DFT results

Within DFT-r2SCAN, ZnCo6Fe in P-6m2 is found to have a states at the Fermi level per eV per atom of its element (Fe 3d) of 0.75, a states at the Fermi level per eV per atom of its element (Co 3d) of 0.87 and a states at the Fermi level per eV per atom of its element (Zn 3d) of 0.024.
NbPt12Al3 in P4/mmm was studied in DFT-r2SCAN, where its states at the Fermi level per eV per atom of its element (Nb 4d) equals 0.19, its states at the Fermi level per eV per atom of its element (Pt 5d) equals 0.55 and its states at the Fermi level per eV per atom of its element (Al 3p) equals 0.054.
Within DFT-r2SCAN, La6Pt3C in P21/c is found to have a states at the Fermi level per eV per atom of its element (La 5d) of 0.99, a states at the Fermi level per eV per atom of its element (La 4f) of 0.087, a states at the Fermi level per eV per atom of its element (Pt 5d) of 0.12 and a states at the Fermi level per eV per atom of its element (C 2p) of 0.20.
Al7Cu2Sc3 in R-3m was studied in DFT-r2SCAN, where its states at the Fermi level per eV per atom of its element (Sc 3d) equals 0.97, its states at the Fermi level per eV per atom of its element (Cu 3d) equals 0.066 and its states at the Fermi level per eV per atom of its element (Al 3p) equals 0.20.
Within r²SCAN+rVV10, VRaSeS2 in Amm2 is found to have a states at the Fermi level per eV per atom of its element (Ra 6d) of 0.053, a states at the Fermi level per eV per atom of its element (V 3d) of 1.15, a states at the Fermi level per eV per atom of its element (Se 4p) of 0.38 and a states at the Fermi level per eV per atom of its element (S 3p) of 0.25.
Pd6GeBi in P4/mmm was studied in DFT-r2SCAN, where its states at the Fermi level per eV per atom of its element (Pd 4d) equals 0.28, its states at the Fermi level per eV per atom of its element (Ge 4s) equals 0.020, its states at the Fermi level per eV per atom of its element (Ge 4p) equals 0.37, its states at the Fermi level per eV per atom of its element (Bi 6s) equals 0.040 and its states at the Fermi level per eV per atom of its element (Bi 6p) equals 0.65.
RhZrHf in P4/mmm was studied in DFT-r2SCAN, where its states at the Fermi level per eV per atom of its element (Hf 5d) equals 0.57, its states at the Fermi level per eV per atom of its element (Zr 4d) equals 0.59 and its states at the Fermi level per eV per atom of its element (Rh 4d) equals 0.57.
Cu2AgSbS4 in I-42m was studied in DFT-r2SCAN, where its states at the Fermi level per eV per atom of its element (Ag 4d) equals 0.001, its states at the Fermi level per eV per atom of its element (Cu 3d) equals 0.005, its states at the Fermi level per eV per atom of its element (Sb 5s) equals 0.00, its states at the Fermi level per eV per atom of its element (Sb 5p) equals 0.00 and its states at the Fermi level per eV per atom of its element (S 3p) equals 0.003.
CuPt5Pd4 in P4/mmm was studied in DFT-r2SCAN, where its states at the Fermi level per eV per atom of its element (Pd 4d) equals 1.45, its states at the Fermi level per eV per atom of its element (Pt 5d) equals 1.49 and its states at the Fermi level per eV per atom of its element (Cu 3d) equals 0.51.
Within DFT-r2SCAN, Zn9Au4Ag2 in P-3m1 is found to have a states at the Fermi level per eV per atom of its element (Ag 4d) of 0.028, a states at the Fermi level per eV per atom of its element (Au 5d) of 0.040 and a states at the Fermi level per eV per atom of its element (Zn 3d) of 0.003.
Within r²SCAN+rVV10, Bi2Pd2Sr in C2/m is found to have a states at the Fermi level per eV per atom of its element (Sr 4d) of 0.32, a states at the Fermi level per eV per atom of its element (Pd 4d) of 0.29, a states at the Fermi level per eV per atom of its element (Bi 6s) of 0.037 and a states at the Fermi level per eV per atom of its element (Bi 6p) of 0.43.
Within DFT-r2SCAN, Nb2Sc in I4/mmm is found to have a states at the Fermi level per eV per atom of its element (Sc 3d) of 0.80 and a states at the Fermi level per eV per atom of its element (Nb 4d) of 0.93.